[PBEsol] orthorhombic TiWB2 [Pmc21]: net magnetic moment = 0.00 μB/atom
[HSE06] orthorhombic Ba2HfSTe2Se [Immm]: calculated smallest direct gap = 0.870 eV
[r²SCAN+U+rVV10] RbNaFe2I8 [P-3]: hole mass (in the ab plane) = 3.7 m_e, hole mass (along c) = 5.1 m_e
[r²SCAN] Ba3Ir(CN)3 [P63/m]: electron Frohlich coupling = 1.92, electron polaron binding = 58 meV, electron polaron mass = 0.92 m_e, hole Frohlich coupling = 3.08, hole polaron binding = 97 meV, hole polaron mass = 3.6 m_e
[r²SCAN+rVV10] triclinic C4H14Cl2N2S2Te [P-1]: energy above hull = 85 meV/atom, cohesive energy = 3.71 eV/atom, density = 1.97 g/cm³, formation energy with spin-orbit coupling = -0.330 eV/atom
[HSE06] Ge-doped TiSi(010)/Si(110) interface (Ge on Si site), 1.59×10¹⁴ per cm² (remark: the contact is strongly strained; an idealized interface; the same calculation in r2SCAN failed its lab check): segregation energy (from the interior of Si) = -0.10 eV, segregation energy (from the interior of TiSi) = -0.51 eV, partition energy (inside TiSi less inside Si) = 0.41 eV
[r²SCAN] CaAl12O19 [P63/mmc], Al 2p core level, reference: aluminium, in space group 225: binding energy from the valence band top = 72.56 eV, binding energy shift = -0.14 eV, initial state part of the shift = -2.65 eV, screening part of the shift = 2.51 eV
[r²SCAN] orthorhombic Rh3Pt3Sn2 [Pmmm]: formation energy = -0.36 eV/atom
[r²SCAN] hexagonal Nb5Ge3B [P63/mcm]: plasma energy (a) = 3.3 eV, plasma energy (c) = 4.0 eV
[rVV10] ZnAsS3 [C2/m], on the lattice of ZnPS3: lowest optical phonon at the zone centre (negative if imaginary) = 36.97 cm⁻¹
[r²SCAN+rVV10] LaRu2(111)/BaPdS2(110): shortest distance across = 2.28 Å, interface dipole = -1.18 eV
[PET-OMat-S (machine-learned potential)] tetragonal Cu6MgGe [P4/mmm]: lowest optical phonon at the zone centre (negative if imaginary) = 106.6 cm⁻¹